First-principles data

C7H12NO5P [P-1] / r2SCAN+rVV10 / calculated minimum direct band gap 4.20 eV